{"compound": "UMoC2", "space_group": "#62", "method": "r²SCAN", "permittivity at 633 nm (ε1)": 5.1, "permittivity at 633 nm (ε2)": 20}
{"compound": "InGaAl2O6", "space_group": "R3m", "method": "HSE06", "calculated band gap [eV]": 4.1}
{"compound": "GaN", "system": "substitutional Ca impurity at the Ga site adjacent to a native Ga interstitial (Ca(Ga)–Ga(i))", "method": "HSE06", "transition level above valence band (+2/0) [eV]": 3.04, "transition level below conduction band (+2/0) [eV]": 0.16}
{"compound": "Ti5FeRu4", "space_group": "#123", "method": "r²SCAN", "states at the Fermi level per eV per atom of its element (Ti 3d)": 0.24, "states at the Fermi level per eV per atom of its element (Fe 3d)": 0.30, "states at the Fermi level per eV per atom of its element (Ru 4d)": 0.12}
{"compound": "UFeGeN", "space_group": "#129", "method": "r²SCAN", "field gradient Vzz (Fe) [×10²¹ V/m²]": 2.92, "field gradient's asymmetry (Fe)": 0.00, "field gradient Vzz (Ge) [×10²¹ V/m²]": 1.64, "field gradient's asymmetry (Ge)": 0.00, "quadrupole coupling size (Ge) [MHz]": 7.79, "highest NQR line (Ge) [MHz]": 1.30}
{"compound": "CuIn5Se4S4", "space_group": "#111", "method": "r2SCAN+rVV10 and r2SCAN", "remark": "signs depend on the cell's orientation", "piezoelectric stress coefficient (e14) [C/m²]": -0.36, "piezoelectric stress coefficient (e36) [C/m²]": -0.25}
{"compound": "Ba4ZnPu3O12", "space_group": "P-1", "method": "r2SCAN+U", "net spin moment (with spin-orbit coupling) [μB per formula unit]": 3.83}
{"compound": "Ag3Tl3Te4Se2", "space_group": "#12", "method": "HSE06", "volume [Å³ per atom]": 27}